DFT results

Q: What does r2SCAN give for tetragonal Bi₂CaMn (No. 129)?
A: The volume of the unit cell is 226.5 Å³ and the number of atoms in the cell is 8.

Q: What does PBE+D3(BJ) give for rhombohedral InSbSe₂Te (No. 160)?
A: The volume of the unit cell (hexagonal axes, 15 atoms) is 412.6 Å³ and the volume per atom is 27.50 Å³.

Task: estimate the PBEsol result for monoclinic BaPdSn₂ (No. 15).
Answer: volume of the unit cell (Z = 4) 433.9 Å³ and volume per atom 27.12 Å³

Task: estimate the PET-OMAD-S (machine-learned potential) result for monoclinic Al₄Cu₂Ti₃ (No. 12).
Answer: volume of the unit cell 266.9 Å³ and number of formula units Z 2

Q: What does PBEsol give for bcc Fe (No. 229)?
A: The volume of the unit cell is 21.67 Å³, the number of atoms in the cell is 2 and the volume per atom is 10.83 Å³.

Q: What does PBEsol give for tetragonal Ag₄LiZn₄ (No. 139)?
A: The volume of the unit cell is 269.1 Å³ and the number of atoms in the cell is 18.

Task: estimate the TM result for Ir.
Answer: volume of the unit cell (4 atoms) 56.33 Å³

Task: estimate the PBEsol result for MgZn3Ge2Si2O12 (P1).
Answer: volume of the unit cell 225.8 Å³ and number of atoms in the cell 20

Q: What does PBEsol give for tetragonal BaHfO₆SrZr (No. 131)?
A: The volume of the unit cell is 284.7 Å³ and the number of atoms in the cell is 20.

Q: What does r2SCAN give for Li4CdIn2GeTe2S6 (P2)?
A: The volume of the unit cell (16 atoms) is 386.9 Å³.

Q: What does r2SCAN give for tetragonal HfNi₂Si₂ (No. 139)?
A: The volume of the unit cell (Z = 2) is 133.4 Å³.

Task: estimate the r2SCAN+rVV10 result for orthorhombic HgO₃Zn₂ (No. 36).
Answer: volume of the unit cell 319.2 Å³ and number of formula units Z 4

Q: What does HSE12s give for VZrTa2Ge2 (I4mm)?
A: The volume of the unit cell (12 atoms) is 208.8 Å³ and the volume per atom is 17.40 Å³.

Q: What does r2SCAN give for tetragonal As₂GeMg (No. 122)?
A: The volume of the unit cell is 394.6 Å³ and the number of formula units Z is 4.

Q: What does PET-OMat-S (machine-learned potential) give for rhombohedral Ca₂Ga₃Ru (No. 166)?
A: The volume of the unit cell (hexagonal axes, 18 atoms) is 349.9 Å³ and the volume per atom is 19.44 Å³.

Q: What does r2SCAN give for VPt3 (P63/mmc)?
A: The volume of the unit cell (8 atoms) is 117.8 Å³.